First-principles data

According to r²SCAN, Ga$_{15}$In$_2$Zn$_2$ [R$\bar{3}$m] has a reflectance (450 nm) of 84 %, a reflectance (550 nm) of 84 %, a reflectance (633 nm) of 84 % and a reflectance (650 nm) of 84 %.